According to r²SCAN, B<sub>3</sub>BaC<sub>2</sub>N (No. 5) has a total magnetic moment per formula unit of 0.00 μB.

At the PBEsol level, Bi<sub>4</sub>Ce<sub>3</sub>LaNi<sub>4</sub> (No. 215) (remark: another spin order may be lower) shows a net magnetic moment of 2.64 μB/formula unit.

At the r²SCAN level, hexagonal Pt<sub>3</sub>U shows a magnetic moment per formula unit of 1.91 μB.

According to r²SCAN+rVV10, K<sub>3</sub>NpS<sub>6</sub>Tl<sub>2</sub> (No. 12) has a total magnetization per formula unit of 0.00 μB.